DFT results

Formula, Space group, Method, Remark, Result
monoclinic Ca2O6RhZn, "C2/m, No. 12", HSE06, other calculations of this phase find no net moment, magnetic moment per formula unit 3.00 μB
cubic In5O12Y3, "Ia-3d, No. 230", r2SCAN, -, net moment per formula unit 0.00 μB
tetragonal Ag4Ti3, "I4/mmm, No. 139", r2SCAN, -, M_tot 0.00 μB per formula unit
cubic Cs3O4Ta, "P213, No. 198", r2SCAN+rVV10, -, magnetic moment 0.00 μB/formula unit
AgZn2InS4, I-42m, HSE06, -, magnetic moment 0.00 μB per formula unit
hexagonal Ge6Mn6Zr, "P6/mmm, No. 191", r2SCAN, -, magnetic moment 0.00 μB per formula unit
rhombohedral BaMg4Sb2Te2, "R-3m, No. 166", rev-vdW-DF2, -, total spin moment 0.00 μB/formula unit
hexagonal Ga3Zr5, "P63/mcm, No. 193", r2SCAN, -, total spin moment per formula unit 1.2 μB
tetragonal GaY3Zn2, "P4/mmm, No. 123", r2SCAN, -, net moment per formula unit 0.00 μB
CaCl2-type platinum(IV) oxide, -, r2SCAN, -, total magnetic moment per formula unit 0.00 μB
orthorhombic MnNi2Pd2Pt3, "Cmmm, No. 65", LDA (VWN), another spin order may be lower, magnetic moment 4.86 μB per formula unit
rhombohedral N6SnW2Zr, "R3, No. 146", r2SCAN+rVV10, -, total spin moment 0.00 μB/formula unit